First-principles data

Within r²SCAN+rVV10 and r²SCAN, BiAuCaSr (F-43m) is found to have a largest energy harvesting figure of merit e31,f²/ε of 0.01 GPa.
Within DFT-r2SCAN, PdBi2CaO6 (R3) is found to have a largest energy harvesting figure of merit e31,f²/ε of 74.5 GPa.